DFT results

formula; space group; method; conduction-band effective mass [mₑ]
hexagonal Rb6MgS4; P63mc, #186; r2SCAN+rVV10; 0.47
rhombohedral Na3Co3MnO8; R-3m, #166; r2SCAN+U; 1.60
Cd2Zn3Te5; I-4m2; PBEsol; 0.07
triclinic Bi3In4S10; P-1, #2; r2SCAN; 0.42